DFT (r2SCAN) run on Mg2V2O7 in C2/c finished: unit-cell volume (44 atoms) = 586.1 Å³